WSi2C3 in P3m1 was studied in DFT-PBEsol, where its ρλ along the c-axis equals 51.18 10⁻¹⁶ Ω m².
Within PW91, HfTaC2 in P4/mmm (1 + 1 superlattice) is found to have a ρλ along the c-axis of 9.055 10⁻¹⁶ Ω m².
Within DFT-r2SCAN, AlB2-type ZrB2 is found to have a ρλ along the c-axis of 24.48 10⁻¹⁶ Ω m².
Within DFT-PBEsol, AlB2-type TiB2 (-1% equibiaxial strain in (0001)) is found to have a ρλ along the c-axis of 27.09 10⁻¹⁶ Ω m², an E_strained − E_unstrained of 3.663 meV per atom and an average in-plane normal stress (+ tensile, − compressive) of -7.224 GPa.
hexagonal close-packed Zn (+1.2% equibiaxial strain in (0001)) was studied in DFT-PBE, where its ρλ along the c-axis equals 6.863 10⁻¹⁶ Ω m².
ordered W0.8Mo0.2 in R-3m was studied in DFT-r2SCAN, where its ρλ along the c-axis equals 8.372 10⁻¹⁶ Ω m².
Zr2Ni in I4/mcm (at a pressure of 3 GPa) was studied in DFT-r2SCAN, where its ρλ along the c-axis equals 16.00 10⁻¹⁶ Ω m².
TiNb3 in P4/mmm was studied in DFT-r2SCAN, where its ρλ along the c-axis equals 5.941 10⁻¹⁶ Ω m².